First-principles data

r²SCAN gives intermetallic La$_3$NiAl$_5$ in P$\bar{6}$2m an ε$_1$ at 633 nm of 2.5 and an imaginary part of the dielectric function at 633 nm of 26.
r²SCAN predicts that intermetallic Mg$_8$Ag$_6$Sn in R$\bar{3}$ has an ε$_1$ at 633 nm of -12 and an imaginary part of the dielectric function at 633 nm of 16.
r²SCAN predicts that intermetallic Y$_6$Mg$_5$In in Cmmm has an ε$_1$ at 633 nm of -1.5 and an imaginary part of the dielectric function at 633 nm of 18.
r²SCAN gives intermetallic Ba$_3$AgIn$_2$ in Cmmm an ε$_1$ at 633 nm of -4.2 and an imaginary part of the dielectric function at 633 nm of 14.
r²SCAN gives intermetallic Ba$_2$AuIn$_2$ in Amm2 an ε$_1$ at 633 nm of -2.4 and an imaginary part of the dielectric function at 633 nm of 11.
r²SCAN gives MnGe (manganese germanide) in P6$_3$/mmc an ε$_1$ at 633 nm of 2.2 and an imaginary part of the dielectric function at 633 nm of 15.
r²SCAN gives intermetallic Sr$_3$YAl$_8$ in R3m an ε$_1$ at 633 nm of -3.4 and an imaginary part of the dielectric function at 633 nm of 19.
r²SCAN gives Sc5Rh4Al in P4/mmm an ε$_1$ at 633 nm of -3.3 and an imaginary part of the dielectric function at 633 nm of 13.